Simulation summary

[evGW0 from r2SCAN] CdI2-type SiS2 (P-3m1): evGW0 direct band gap = 3.43 eV